formula	space group	theory	bulk modulus B [GPa]
Hf2TiC3	P-3m1	SevenNet-0 (machine-learned potential)	247
Ti2CN	P4/mmm	DFT (PBEsol)	284
TiTaAl2	No. 123	r2SCAN meta-GGA	143
Ca3PbSe4	No. 221	PET-OMAD-S (machine-learned potential)	52